First-principles data

r2SCAN run on YPdSn (space group P-62m, No. 189) finished: lightness in the CIE L*a*b* color space = 74, CIELAB a* (+ red, − green) = 4, colour coordinate b* = 2, C* (CIELAB color) = 4
r2SCAN run on Zr6BSb2 (space group P-62m, No. 189) finished: lightness in the CIE L*a*b* color space = 77, CIELAB a* (+ red, − green) = 1, colour coordinate b* = 12, C* (CIELAB color) = 12
r2SCAN run on Pd8SiTe2 (space group C2/m, No. 12) finished: lightness in the CIE L*a*b* color space = 78, CIELAB a* (+ red, − green) = -1, colour coordinate b* = 7, C* (CIELAB color) = 7
r2SCAN run on La3NiSn7 (space group Amm2) finished: lightness in the CIE L*a*b* color space = 80, CIELAB a* (+ red, − green) = 0.00, colour coordinate b* = -1, C* (CIELAB color) = 1
r2SCAN run on AgZn7Al4 (space group P-3m1, No. 164) finished: lightness in the CIE L*a*b* color space = 94, CIELAB a* (+ red, − green) = 0.00, colour coordinate b* = 4, C* (CIELAB color) = 4
r2SCAN run on Ca2NiPd3Sb4 (space group P-4m2, No. 115) finished: lightness in the CIE L*a*b* color space = 70, CIELAB a* (+ red, − green) = 12, colour coordinate b* = 6, C* (CIELAB color) = 13
r2SCAN run on NbV2Ir (space group Ama2, No. 40) finished: lightness in the CIE L*a*b* color space = 85, CIELAB a* (+ red, − green) = -1, colour coordinate b* = 3, C* (CIELAB color) = 3
r2SCAN run on Ti2Cu3Ga3 (space group Pmmm) finished: lightness in the CIE L*a*b* color space = 72, CIELAB a* (+ red, − green) = 1, colour coordinate b* = 0.00, C* (CIELAB color) = 1
r2SCAN run on Ba2Mg4Sn3Sb (space group P-4m2, No. 115) finished: lightness in the CIE L*a*b* color space = 75, CIELAB a* (+ red, − green) = -3, colour coordinate b* = -5, C* (CIELAB color) = 6
r2SCAN run on ZrRhPdGa (space group I-4m2, No. 119) finished: lightness in the CIE L*a*b* color space = 78, CIELAB a* (+ red, − green) = -2, colour coordinate b* = 1, C* (CIELAB color) = 2
r2SCAN run on Sr3CaAl8 (space group R3m, No. 160) finished: lightness in the CIE L*a*b* color space = 79, CIELAB a* (+ red, − green) = 7, colour coordinate b* = -3, C* (CIELAB color) = 7
r2SCAN run on BaAu4In6 (space group P-6m2) finished: lightness in the CIE L*a*b* color space = 87, CIELAB a* (+ red, − green) = 2, colour coordinate b* = 2, C* (CIELAB color) = 3
r2SCAN run on Ba3Rh4Sn4 (space group I-43m) finished: lightness in the CIE L*a*b* color space = 74, CIELAB a* (+ red, − green) = -3, colour coordinate b* = 2, C* (CIELAB color) = 4
r2SCAN run on Rh4Zn2InGa (space group P4/mmm, No. 123) finished: lightness in the CIE L*a*b* color space = 77, CIELAB a* (+ red, − green) = -3, colour coordinate b* = 2, C* (CIELAB color) = 4
r2SCAN run on CaAg3Rh4O12 (space group Im-3, No. 204) finished: lightness in the CIE L*a*b* color space = 65, CIELAB a* (+ red, − green) = 5, colour coordinate b* = 0.00, C* (CIELAB color) = 5
r2SCAN run on PuOs3B2 (space group P6/mmm, No. 191) finished: lightness in the CIE L*a*b* color space = 73, CIELAB a* (+ red, − green) = 5, colour coordinate b* = 2, C* (CIELAB color) = 5
r2SCAN run on Rh4Al (space group I4/m) finished: lightness in the CIE L*a*b* color space = 88, CIELAB a* (+ red, − green) = 0.00, colour coordinate b* = 1, C* (CIELAB color) = 1
r2SCAN run on BaLaRuIn2 (space group P4/mmm) finished: lightness in the CIE L*a*b* color space = 73, CIELAB a* (+ red, − green) = -6, colour coordinate b* = -1, C* (CIELAB color) = 6
r2SCAN run on BaMg9Ga3 (space group C2/m, No. 12) finished: lightness in the CIE L*a*b* color space = 90, CIELAB a* (+ red, − green) = 0.00, colour coordinate b* = 0.00, C* (CIELAB color) = 0.00
r2SCAN run on AuSc6Se3S2 (space group C2/m, No. 12) finished: lightness in the CIE L*a*b* color space = 75, CIELAB a* (+ red, − green) = 1, colour coordinate b* = 13, C* (CIELAB color) = 13
r2SCAN run on Rh2GeAs (space group P21/m, No. 11) finished: lightness in the CIE L*a*b* color space = 78, CIELAB a* (+ red, − green) = -2, colour coordinate b* = 4, C* (CIELAB color) = 5
r2SCAN run on W2Mn2Fe2GaAl (space group P-4m2, No. 115) finished: lightness in the CIE L*a*b* color space = 78, CIELAB a* (+ red, − green) = 2, colour coordinate b* = 3, C* (CIELAB color) = 3
r2SCAN run on CoCuP (space group P4/nmm, No. 129) finished: lightness in the CIE L*a*b* color space = 74, CIELAB a* (+ red, − green) = 6, colour coordinate b* = 8, C* (CIELAB color) = 10
r2SCAN run on ZrPdAl2 (space group P4/mmm, No. 123) finished: lightness in the CIE L*a*b* color space = 77, CIELAB a* (+ red, − green) = -2, colour coordinate b* = 4, C* (CIELAB color) = 5
r2SCAN run on Ni2Cu5Zn5 (space group C2/m) finished: lightness in the CIE L*a*b* color space = 86, CIELAB a* (+ red, − green) = -2, colour coordinate b* = 9, C* (CIELAB color) = 9
r2SCAN run on Zn2PbAs2 (space group P-3m1) finished: lightness in the CIE L*a*b* color space = 81, CIELAB a* (+ red, − green) = 0.00, colour coordinate b* = -7, C* (CIELAB color) = 7
r2SCAN run on Zr2Nb3Ru (space group P63/mmc, No. 194) finished: lightness in the CIE L*a*b* color space = 82, CIELAB a* (+ red, − green) = 3, colour coordinate b* = 6, C* (CIELAB color) = 7
r2SCAN run on La3Mg2Ag3In (space group Amm2, No. 38) finished: lightness in the CIE L*a*b* color space = 82, CIELAB a* (+ red, − green) = -1, colour coordinate b* = 6, C* (CIELAB color) = 6
r2SCAN run on TiTaSi2Sb2 (space group P4mm, No. 99) finished: lightness in the CIE L*a*b* color space = 77, CIELAB a* (+ red, − green) = -3, colour coordinate b* = -2, C* (CIELAB color) = 4
r2SCAN run on Pd2Au6Bi (space group C2/m, No. 12) finished: lightness in the CIE L*a*b* color space = 81, CIELAB a* (+ red, − green) = 1, colour coordinate b* = 4, C* (CIELAB color) = 4
r2SCAN run on CaPd5Sb3 (space group Cmcm, No. 63) finished: lightness in the CIE L*a*b* color space = 79, CIELAB a* (+ red, − green) = 0.00, colour coordinate b* = 10, C* (CIELAB color) = 10
r2SCAN run on Ti3WMn2 (space group P4/mmm, No. 123) finished: lightness in the CIE L*a*b* color space = 76, CIELAB a* (+ red, − green) = -1, colour coordinate b* = 5, C* (CIELAB color) = 5